DFT results

formula, symmetry, functional, volume of the conventional unit cell (hexagonal axes) [Å³], number of atoms in the cell
Rh2Se3, R-3, r²SCAN, 592.8, 30